DFT results

Calculations on TaFe₄Pd (F-43m, #216) with DFT-r2SCAN yield a N(E_F) including spin-orbit coupling of 0.36 per eV per atom.
With DFT-r2SCAN, we obtain for U₃Rh₃Sb₄ (I-43d, #220) a N(E_F) including spin-orbit coupling of 1.03 per eV per atom.
Calculations on HfTiZnC (R3m) with DFT-r2SCAN yield a N(E_F) including spin-orbit coupling of 0.51 per eV per atom and an E_coh (SOC) of 5.56 eV atom⁻¹.
With DFT-r2SCAN, we obtain for LaPt4Al3 (R-3m) a N(E_F) including spin-orbit coupling of 0.26 per eV per atom and an E_coh (SOC) of 5.54 eV atom⁻¹.
Calculations on CaPdAuGa₂ (P4/nmm, #129) with DFT-r2SCAN yield a N(E_F) including spin-orbit coupling of 0.39 per eV per atom.
Calculations on HfVP (Pnma, #62) with DFT-r2SCAN yield a N(E_F) including spin-orbit coupling of 0.41 per eV per atom and an E_coh (SOC) of 5.85 eV atom⁻¹.
Calculations on ScZr₂SnC (P4/mmm, #123) with DFT-r2SCAN yield a N(E_F) including spin-orbit coupling of 0.63 per eV per atom.
With DFT-r2SCAN, we obtain for Zr₃Au₄Ge₂ (P-62m, #189) a N(E_F) including spin-orbit coupling of 0.39 per eV per atom.
With DFT-r2SCAN, we obtain for MoCrIr₂ (P4/mmm, #123) a N(E_F) including spin-orbit coupling of 0.73 per eV per atom.
Calculations on Hf₅MoZn₄ (P4/mmm, #123) with DFT-r2SCAN yield a N(E_F) including spin-orbit coupling of 0.44 per eV per atom.
Calculations on TiV4Ir5 (Pmma) with DFT-r2SCAN yield a N(E_F) including spin-orbit coupling of 0.53 per eV per atom and an E_coh (SOC) of 6.14 eV atom⁻¹.
With DFT-r2SCAN, we obtain for Sc₂NiPt₃ (Cmmm, #65) a N(E_F) including spin-orbit coupling of 0.33 per eV per atom and an E_coh (SOC) of 5.73 eV atom⁻¹.
With DFT-r2SCAN, we obtain for ZrPt₂Al₄ (Pnma, #62) a N(E_F) including spin-orbit coupling of 0.38 per eV per atom and an E_coh (SOC) of 5.30 eV atom⁻¹.
Calculations on La₂Rh₅Zn₂Bi (P4/mbm, #127) with DFT-r2SCAN yield a N(E_F) including spin-orbit coupling of 0.38 per eV per atom.
Calculations on Ta₃RuN (Cmcm, #63) with DFT-r2SCAN yield a N(E_F) including spin-orbit coupling of 0.58 per eV per atom and an E_coh (SOC) of 7.41 eV atom⁻¹.
With r²SCAN+rVV10, we obtain for LaYAsTe (R3m) a N(E_F) including spin-orbit coupling of 0.41 per eV per atom.
With r²SCAN+rVV10, we obtain for Sb₄PTe₇ (P-3m1, #164) a N(E_F) including spin-orbit coupling of 0.33 per eV per atom.
With DFT-r2SCAN, we obtain for BaPd₅Sn₃ (Cmcm, #63) a N(E_F) including spin-orbit coupling of 0.41 per eV per atom.
Calculations on Tl₃FeO₆ (Cmc2₁, #36) with DFT-r2SCAN yield a N(E_F) including spin-orbit coupling of 0.04 per eV per atom.
With DFT-r2SCAN, we obtain for La₂Pt₃AuSi₄ (P-4m2, #115) a N(E_F) including spin-orbit coupling of 0.42 per eV per atom.
Calculations on Ta₄Cu₃ (P6/mmm, #191) with DFT-r2SCAN yield a N(E_F) including spin-orbit coupling of 0.65 per eV per atom and an E_coh (SOC) of 5.94 eV atom⁻¹.
With DFT-r2SCAN, we obtain for Co₂Ni₅Pt (Immm, #71) a N(E_F) including spin-orbit coupling of 1.01 per eV per atom and an E_coh (SOC) of 4.62 eV atom⁻¹.
Calculations on YPtCuIn (F-43m, #216) with DFT-r2SCAN yield a N(E_F) including spin-orbit coupling of 0.47 per eV per atom.
With DFT-r2SCAN, we obtain for RhIrAl₄ (C2/m, #12) a N(E_F) including spin-orbit coupling of 0.19 per eV per atom and an E_coh (SOC) of 5.15 eV atom⁻¹.